First-principles data

DFT-r2SCAN predicts that dilute substitutional F on the P site (FP) in Ru₂SrP₂ (space group #139) has a heat of solution ΔH_sol at the solubility limit of 4.70 eV and a solute misfit volume of 2.1 Å³ per solute atom.